Simulation summary

Compound; Symmetry; System; Functional; Remark; Result
Ca₃O₉Ti₂Zr; P3̄m1; -; rigid-ion Morse (force field); -; lowest optical phonon at the zone centre (negative if imaginary) -122.9 cm⁻¹
AsBaLi₂P; I4mm; -; PET-MAD-S 1.6 (machine-learned potential); -; lowest optical phonon at the zone centre (negative if imaginary) 102.0 cm⁻¹
BeCsP; P6₃/mmc; -; DFT-r2SCAN; -; "lowest optical phonon at the zone centre (negative if imaginary) 42.81 cm⁻¹; mean lattice thermal conductivity at 300 K 12.21 W/(m K); lattice thermal conductivity across the c axis at 300 K 16.04 W/(m K); mean lattice thermal conductivity at 300 K with a single isotope of each element 12.21 W/(m K)"
Hf3Te2; I4/mmm; +4.5% uniaxial strain along [100]; HSE06+D3(BJ); -; lowest optical phonon at the zone centre (negative if imaginary) 68.59 cm⁻¹
F₂HTl; R3̄m; [0001] axis strained uniaxially by +0.5%; DFT-PBEsol; -; "lowest optical phonon at the zone centre (negative if imaginary) 75.51 cm⁻¹; mean electronic relative permittivity 2.466; long-wavelength refractive index (mean over directions) 1.571; birefringence (extraordinary less ordinary index) -0.032"
GaHfPt₂; P6₃/mmc; +1.5% equibiaxial strain in (112̄0); DFT-r2SCAN; -; lowest optical phonon at the zone centre (negative if imaginary) 59.33 cm⁻¹
Ba₂CoO₆Sb; Fm3̄m; -; DFT-r2SCAN; "not the ground state; doubtful: the run may have ended in a false, metastable or unconverged electronic or spin state"; lowest optical phonon at the zone centre (negative if imaginary) -938.5 cm⁻¹
TaNbMo8; Cmmm; +2% biaxial strain in the (001) plane, other dimensions held; DFT-r2SCAN; -; lowest optical phonon at the zone centre (negative if imaginary) 102.3 cm⁻¹
K₂Na₂Te₄Ti; C222; -2% equibiaxial strain in (100); DFT-PBEsol; -; lowest optical phonon at the zone centre (negative if imaginary) -28.25 cm⁻¹
Pu; Fddd; -; DFT-PBEsol; -; lowest optical phonon at the zone centre (negative if imaginary) 143.0 cm⁻¹
WAuNi2; I-4m2; -; DFT-HSE06; -; lowest optical phonon at the zone centre (negative if imaginary) 121.2 cm⁻¹
Mg₂ScSn; P4/mmm; -1.2% equibiaxial strain in (001); DFT-r2SCAN; -; lowest optical phonon at the zone centre (negative if imaginary) 143.0 cm⁻¹